DFT results

At the r²SCAN level, intermetallic Ca₃PbSn₂ [Cmcm] shows a transmittance of daylight through a film 10 nm thick of 22 %.